Simulation summary

Crystal	Symmetry	Method	Remark	Result
Li₂HfI₆	No. 148	rVV10	-	volume of the conventional unit cell (hexagonal axes) 916.3 Å³; number of atoms in the cell 27
SrCaCd	P4/nmm	HSE06 hybrid DFT	-	volume of the conventional unit cell 233.2 Å³; number of formula units Z 2
Ca2Zn	I4/mcm	PET-OMat-S (machine-learned potential)	doubtful: it relaxed to a cell whose proportions differ from the given one's by over 8%	volume of the conventional unit cell (12 atoms) 370.9 Å³
Zr3O	R-3c	r2SCAN meta-GGA	-	volume of the conventional unit cell (hexagonal axes) 431.8 Å³; number of atoms in the cell 24
ScB₂N₃	No. 8	SevenNet-0 (machine-learned potential)	-	volume of the conventional unit cell (Z = 4) 205.5 Å³
MgHgGe2P4	I-4	HSE06 hybrid DFT	-	volume of the conventional unit cell 353.4 Å³; number of atoms in the cell 16
Sr₂Be₅P₇	No. 115	r2SCAN meta-GGA	-	volume of the conventional unit cell (Z = 1) 240.4 Å³
Ba₃IrO₆	No. 12	r2SCAN meta-GGA	-	volume of the conventional unit cell 336.4 Å³; number of atoms in the cell 20
trigonal Y₂O₂S	-	HSE06 hybrid DFT	-	volume of the conventional unit cell (5 atoms) 81.60 Å³
AuCd₅	No. 189	HSE06 hybrid DFT	-	volume of the conventional unit cell (Z = 1) 123.0 Å³; volume per atom 20.50 Å³
MgScPt	No. 62	PET-MAD-S 1.6 (machine-learned potential)	-	volume of the conventional unit cell 226.9 Å³; number of atoms in the cell 12; volume per atom 18.90 Å³
K₂AcBiSe₄	No. 10	HSE06 hybrid DFT	-	volume of the conventional unit cell 261.2 Å³; number of formula units Z 1
Rb₂CO₃	No. 14	PET-OMATPES (a learned potential that was trained on r²SCAN), at its own relaxed structure and not DFT's	-	volume of the conventional unit cell (24 atoms) 430.8 Å³
RbRaUO₄	No. 107	r²SCAN+U	-	volume of the conventional unit cell (Z = 2) 270.1 Å³; volume per atom 19.29 Å³
KTl₃Se₂	No. 12	HSE06 hybrid DFT	-	volume of the conventional unit cell 828.2 Å³; number of atoms in the cell 24
MgCd₂SSe₂	No. 8	PET-OMat-S+D3(BJ) (machine-learned potential)	-	volume of the conventional unit cell (12 atoms) 317.7 Å³
SrSnSeS	No. 99	r²SCAN+rVV10	-	volume of the conventional unit cell (4 atoms) 111.1 Å³
trirutile LiFe₂F₆	No. 102	r²SCAN+U	-	volume of the conventional unit cell 202.1 Å³; number of formula units Z 2
Nb5Ga3	I4/mcm	r²SCAN+D4	-	volume of the conventional unit cell (32 atoms) 534.7 Å³
CsLaTe₂Cl	No. 164	r²SCAN+rVV10	-	volume of the conventional unit cell (10 atoms) 425.2 Å³
Nb₅Mo	No. 65	MACE-MPA-0 (machine-learned potential)	-	volume of the conventional unit cell 212.6 Å³; number of atoms in the cell 12
SnGeF₈	No. 12	r2SCAN meta-GGA	-	volume of the conventional unit cell 263.0 Å³; number of atoms in the cell 20
B1 ThC	-	r²SCAN+rVV10	-	volume of the conventional unit cell 153.0 Å³; number of atoms in the cell 8
Cs₂Mg₂Br₃I₃	No. 6	MACE-MPA-0 (machine-learned potential)	-	volume of the conventional unit cell 392.8 Å³; number of formula units Z 1; volume per atom 39.28 Å³
Pt₈Pb	No. 139	r2SCAN meta-GGA	-	volume of the conventional unit cell 290.0 Å³; number of formula units Z 2
Li5NdCu2	Cmmm	r2SCAN meta-GGA	-	volume of the conventional unit cell 622.7 Å³; number of atoms in the cell 32
ZnPtO3	R-3	r2SCAN meta-GGA	-	volume of the conventional unit cell (hexagonal axes) 325.5 Å³; number of atoms in the cell 30; volume per atom 10.85 Å³
TiIrGe	No. 187	HISS	-	volume of the conventional unit cell (3 atoms) 43.81 Å³
epsilon-Cu₃Sn	No. 59	DFT-LDA	-	volume of the conventional unit cell 107.3 Å³; number of formula units Z 2
Ca2BN2	C2/m	r2SCAN meta-GGA	-	volume of the conventional unit cell (Z = 4) 293.8 Å³; volume per atom 14.69 Å³
AgZn₂I₅	No. 1	rev-vdW-DF2	-	volume of the conventional unit cell (Z = 1) 294.6 Å³
TaSn₂S₆	No. 12	rVV10	-	volume of the conventional unit cell (Z = 2) 414.8 Å³